According to PET-OMAD-S (machine-learned potential), YHfAu4 (P4/mmm, no. 123) has a bulk modulus of 133 GPa.
At the DFT (r2SCAN) level, Co3Rh (P6_3/mmc, no. 194) shows a bulk modulus of 233 GPa.
According to DFT (r2SCAN), Sr6Rh2Au (P-31m, no. 162) has a bulk modulus of 26 GPa.
According to r2SCAN+rVV10, C14H30N2O14 (P-1, no. 2) has a bulk modulus of 21 GPa.